Crystal, Space group, System, Method, Remark, Result
Hg3Mn3Se4Te2, P3m1, -, MACE-MPA-0 (machine-learned potential), not the ground state, lowest zone-center optical phonon frequency (negative if imaginary) 16.34 cm⁻¹
Ag2HgGeS2Te2, C2, -3% uniaxial strain along [010], MACE-MPA-0 (machine-learned potential), -, lowest zone-center optical phonon frequency (negative if imaginary) 23.97 cm⁻¹
Y2Rh, R-3m, on the lattice of La2Rh, SevenNet-0 (machine-learned potential), -, lowest zone-center optical phonon frequency (negative if imaginary) 105.3 cm⁻¹
NiSnO3, R-3, -2.25% uniaxial strain along [11-20], rigid-ion Morse (force field), -, lowest zone-center optical phonon frequency (negative if imaginary) 146.3 cm⁻¹
In3Al2P3As2, R3m, -, PET-OMat-S+D3(BJ) (machine-learned potential), -, lowest zone-center optical phonon frequency (negative if imaginary) 35.62 cm⁻¹; average κL at 300 K 15.45 W/mK; in-plane (⊥ c) lattice thermal conductivity at 300 K 19.21 W/mK; lattice thermal conductivity in the c direction at 300 K 7.915 W/mK; isotropic average of the lattice thermal conductivity tensor at 300 K in the absence of isotopic disorder 15.47 W/mK
Ca2Ag3, P-3m1, -, HSE06, -, lowest zone-center optical phonon frequency (negative if imaginary) 59.26 cm⁻¹
cinnabar (HgS), P3221, +1% biaxial strain in the (0001) plane, r2SCAN+D3(BJ), -, lowest zone-center optical phonon frequency (negative if imaginary) 36.47 cm⁻¹
ScTaO4, C2/c, "-3.6% biaxial strain in the (001) plane, other dimensions held", HSE06, -, lowest zone-center optical phonon frequency (negative if imaginary) 73.95 cm⁻¹
Ga5N2As2Sb, R3m, -, BEEF-vdW, "doubtful: differences from other cells or methods may come from unequal k-meshes, smearings or other settings", lowest zone-center optical phonon frequency (negative if imaginary) 21.17 cm⁻¹
HfGeO4, C2221, -, PBEsol, -, lowest zone-center optical phonon frequency (negative if imaginary) -33.03 cm⁻¹; mean electronic dielectric constant ε∞ 2.299; static refractive index n(0) averaged over directions 1.516
Ca2GeO4, Fddd, -, rigid-ion Morse (force field), -, lowest zone-center optical phonon frequency (negative if imaginary) 86.06 cm⁻¹
Cs2TeS2, Cmc21, -, r2SCAN, -, lowest zone-center optical phonon frequency (negative if imaginary) 32.96 cm⁻¹
ZnZr3N, Pmmm, -, HSE06, -, lowest zone-center optical phonon frequency (negative if imaginary) 101.4 cm⁻¹
NaBeAs, P-6m2, -, PBEsol, -, lowest zone-center optical phonon frequency (negative if imaginary) 124.3 cm⁻¹
Al3As2Sb, P3m1, -, PBEsol, -, lowest zone-center optical phonon frequency (negative if imaginary) 35.28 cm⁻¹; average κL at 300 K 22.44 W/mK; in-plane (⊥ c) lattice thermal conductivity at 300 K 27.19 W/mK; isotropic average of the lattice thermal conductivity tensor at 300 K in the absence of isotopic disorder 22.59 W/mK
In3AlN3As, Pm, -, PET-MAD-S 1.6 (machine-learned potential), -, lowest zone-center optical phonon frequency (negative if imaginary) 63.73 cm⁻¹